MgFe₂F₆ (space group Pnnm, no. 58)
functional: HSE06
max. abs. magnetic moment per Fe atom (within atomic spheres): 3.47 μ_B